{"formula": "AgMnVO5", "sg": "Pbam", "xc": "r²SCAN+U", "magnetic moment [μB per formula unit]": 0.00}
{"formula": "Co3Rh5", "sg": "C2/m", "xc": "DFT (PBEsol)", "remark": "the magnetic order is undecided", "magnetic moment [μB per formula unit]": 0.00}
{"formula": "C15 CePt2", "xc": "DFT-LDA", "total spin moment [μB per formula unit]": 0.52}
{"formula": "Ag3Cl2", "sg": "F-43m", "xc": "HSE06 hybrid DFT", "net magnetic moment per f.u. [μ_B]": 0.00}
{"formula": "PdCrNbO6", "sg": "P-42_1m", "xc": "r2SCAN meta-GGA", "remark": "the magnetic order is undecided", "magnetic moment per formula unit [μB]": 0.00}
{"formula": "CaMn2SnBi", "sg": "P3m1", "xc": "r2SCAN meta-GGA", "magnetic moment [μB/formula unit]": 0.41}
{"formula": "CdCo3Ge2", "sg": "P6/mmm", "xc": "HSE03", "remark": "another spin order may be lower", "total spin moment [μB/formula unit]": 4.44}
{"formula": "SrHfN2", "sg": "P4/nmm", "xc": "HSE06 hybrid DFT", "magnetic moment per formula unit [μB]": 0.00}